First-principles data

Within DFT (r2SCAN), AlPdCaSi2 in I-4m2 is found to have a wavelength (dip in reflectance) of 740 nm and a reflectance (dip in reflectance) of 40 %.